crystal, space group, method, O K-edge XANES first-peak cross section (BSE) [Mb]
rhombohedral BaCeO3, R-3c, the Bethe-Salpeter equation for an X-ray absorption spectrum (on r2SCAN's bands), 1.50
tetragonal NbDyO4, -, the Bethe-Salpeter equation for an X-ray absorption spectrum (on r2SCAN's bands), 1.59